First-principles data

With r2SCAN, we obtain for trigonal Zr₂S₃ in P-31c a states at the Fermi level of 0.41 per eV per atom.
Calculations on orthorhombic HfCoGe in Pnma ((010) in-plane biaxial strain of +1.5%) with PET-OMat-S (machine-learned potential) yield a volume of 15.4 Å³ per atom.